First-principles data

Q: What does r²SCAN give for the (001) surface of CsTbP4O12 [P21] (ending in O (out of 3 O) over P, 2 O (out of 3 O) and CsO, from the bulk band edges) (remark: 4f levels left out)?
A: The surface electron affinity is 2.34 eV.

Q: What does r2SCAN+U give for the (11-20) Sc₃MoO₆ surface [R-3] (outermost layer O, subsurface 2 Sc, from the bulk band edges)?
A: The surface electron affinity is 2.20 eV.

Q: What does r2SCAN+rVV10 give for the (001) ordered MgTe₀.₂Se₀.₈ surface [I-4m2] (outermost layer a half-occupied layer of Mg, subsurface Te, from the bulk band edges)?
A: The surface electron affinity is 2.68 eV.

Q: What does HSE give for the (10-12) surface of SrZn2As2 [P-3m1] (ending in half a plane of Sr over Zn, from the bulk band edges)?
A: The surface electron affinity is 2.18 eV.